DFT results

Crystal  Space group  Method  Result
SrCa3Ti4O12  Pm, no. 6  r2SCAN  vib. entropy (50 K) 18 J/(mol K); vib. entropy (100 K) 88 J/(mol K); vib. entropy (200 K) 252 J/(mol K); vib. entropy (298 K) 394 J/(mol K); vib. entropy (600 K) 698 J/(mol K); vib. entropy (1000 K) 942 J/(mol K)
MoMnAs2  Pmn21, no. 31  r2SCAN  energy above hull (E_hull) 34 meV per atom; E_coh per atom 3.99 eV per atom; total density of states (TDOS) at EF 0.25 per eV per atom; Sommerfeld constant without mass enhancement 2.36 mJ/(mol K²); ρ 7.75 g/cm^3
PtInAl  Pnma, no. 62  r2SCAN  energy above hull (E_hull) 97 meV per atom; E_coh per atom 4.60 eV per atom; total density of states (TDOS) at EF 0.34 per eV per atom; Sommerfeld constant without mass enhancement 2.43 mJ/(mol K²); ρ 10.53 g/cm^3; formation energy with SOC -0.694 eV per atom
KCo2Se2  I4/mmm, no. 139  r2SCAN  Cv (T = 50 K) 43.5 J/(mol K); Cv (T = 100 K) 87.0 J/(mol K); Cv (T = 200 K) 112.5 J/(mol K); Cv (T = 298 K) 119.0 J/(mol K); Cv (T = 600 K) 123.5 J/(mol K); Cv (T = 1000 K) 124.0 J/(mol K)